{"compound": "a-Ge20S80 (at.%)", "method": "HSE06 hybrid DFT", "remark": "a learned potential made the glass", "theoretical electronic gap not counting tail states [eV]": 3.224}
{"compound": "amorphous As32Ga15Se53", "method": "HSE06 hybrid DFT", "remark": "a learned potential made the glass", "theoretical electronic gap not counting tail states [eV]": 2.099}
{"compound": "amorphous Ge34Si14Sb9Se43", "method": "HSE06 hybrid DFT", "remark": "a learned potential made the glass", "theoretical electronic gap not counting tail states [eV]": 1.846}
{"compound": "amorphous Ge30Si16S54", "method": "HSE06 hybrid DFT", "remark": "a learned potential made the glass", "theoretical electronic gap not counting tail states [eV]": 2.448}